crystal & symmetry & theory & result \\
\hline
CsIBr & Cm & DFT (PBEsol) & unit cell volume 1191 Å³; number of atoms in the cell 24 \\
Mg16Pt9 & F-43m & r2SCAN meta-GGA & unit cell volume (100 atoms) 1755 Å³; volume per atom 17.55 Å³ \\